Formula & Symmetry & Method & Remark & Unit cell volume (6 atoms) [Å³] \\
\hline
Mn$_3$ZnGe$_2$ & P6/mmm, hexagonal & r²SCAN & doubtful & 96.58 \\